PBEsol+DMFT predicts that VCrMnGe (F$\bar{4}$3m, cubic) has a coefficient of the T-linear term in the electronic heat capacity of 18.856 mJ/(mol K²).
r²SCAN predicts that CuOsO4 (P2/c) has an energy above the hull (EAH) of 16 meV atom⁻¹, an E$_{coh}$ per atom of 4.86 eV per atom, a DOS at E$_F$ of 0.31 per eV per atom, a bare linear specific-heat coefficient γ$_b$ of 4.44 mJ/(mol K²), a calculated density of 8.40 g/cc and a formation energy with SOC of -0.969 eV per atom.